{"compound": "orthorhombic ZrMn2Al10", "space_group": "Cmcm", "method": "r2SCAN", "highest spin moment in any atom-centred sphere [Bohr magnetons]": 2.13, "energy of the most stable non-altermagnetic spin configuration with respect to the most stable altermagnetic one [meV per magnetic atom]": -32}
{"compound": "MgIn2S4", "space_group": "Fd-3m", "system": "at 300 K", "method": "r2SCAN", "median phonon MFP for thermal transport [nm]": 140, "median phonon group velocity (heat-carrying modes) [km s⁻¹]": 2.9, "median relaxation time of heat-carrying phonons [ps]": 55}
{"compound": "orthorhombic YRuCu", "space_group": "Pnma", "method": "r2SCAN", "volume [Å3/atom]": 18}
{"compound": "cubic HfNbCr4", "space_group": "F-43m", "method": "HSE06", "computed band gap Eg [eV]": 0.0}
{"compound": "cubic SrPt6P2", "space_group": "Pa-3", "method": "r2SCAN", "shear elastic modulus [GPa]": 52.6, "tensile modulus [GPa]": 144, "Poisson's ratio σ": 0.37, "ρ_calc [g cm⁻³]": 14.2, "bulk modulus (K) [GPa]": 183, "universal anisotropy factor AU": 0.00}
{"compound": "tetragonal YSc2Hf6Al3", "space_group": "P4/mmm", "method": "r2SCAN", "volume [Å3/atom]": 21}
{"compound": "orthorhombic SnS (100) on top of tetragonal SnO2 (110)", "method": "r²SCAN+rVV10 with HSE06 band edges", "remark": "this method missed its lab check", "valence-band offset (SnS minus SnO2) [eV]": 2.62, "conduction-band offset (SnS minus SnO2) [eV]": 1.00}
{"compound": "HfTaCo4", "space_group": "F-43m", "method": "r2SCAN", "density of states at the Fermi level with spin-orbit coupling [per eV per atom]": 0.84, "cohesive energy with SOC [eV/atom]": 5.50}
{"compound": "cubic Ta3Ga2C", "space_group": "P4132", "method": "r2SCAN", "interband imaginary permittivity ε″ at 0.5 eV": 81, "interband imaginary permittivity ε″ at 0.75 eV": 42, "interband imaginary permittivity ε″ at 1 eV": 27, "interband imaginary permittivity ε″ at 1.25 eV": 25, "interband imaginary permittivity ε″ at 1.5 eV": 31, "interband imaginary permittivity ε″ at 2 eV": 30}
{"compound": "rhombohedral CaSnSe2", "space_group": "R-3m", "method": "PET-OMAD-S (machine-learned potential)", "volume [Å3/atom]": 26}
{"compound": "LiY2CrO6", "space_group": "P21/c", "method": "r²SCAN+U shifted to the HSE06 gap", "computed absorption onset relative to the band gap [eV]": 0.10, "absorption threshold for vertical transitions at α = 10 μm⁻¹ [eV]": 2.32, "direct absorption coefficient at 589 nm [per μm]": 0.00, "maximum theoretical PV efficiency for a 0.5-micrometer-thick absorber (direct absorption only) [%]": 18.2}
{"compound": "AlW2O6", "space_group": "P42/mnm", "method": "SCAN", "net magnetization [μ_B/atom]": 0.0}
{"compound": "tetragonal MoCu2Ag", "space_group": "P4/mmm", "method": "HISS+SOC", "DOS within ~0.2 eV of EF [states/eV per atom]": 0.363, "average vF [10⁵ m/s]": 5.356}
{"compound": "Co3Al4", "space_group": "I4/mmm", "system": "+1.5% biaxial strain in the (001) plane", "method": "PBEsol+DMFT", "largest long-lived d-shell local moment in the paramagnetic state [Bohr magnetons]": 0.539, "largest instantaneous d-shell magnetic moment [Bohr magnetons]": 1.425, "ratio of the quasiparticle effective mass to the band mass": 2.057}
{"compound": "MgHg3S4", "space_group": "P-43m", "method": "r²SCAN+rVV10", "rms atomic displacement of magnesium per Cartesian direction at 0 K [Å]": 0.062, "rms atomic displacement of mercury per Cartesian direction at 0 K [Å]": 0.049, "rms atomic displacement of sulfur per Cartesian direction at 0 K [Å]": 0.055}
{"compound": "monoclinic VPtGe", "space_group": "P21/m", "method": "r2SCAN", "Ge 4p orbital occupancy per atom": 2.9, "barycentre of the filled part of the Ge 4p band referenced to the Fermi energy [eV]": -4.35}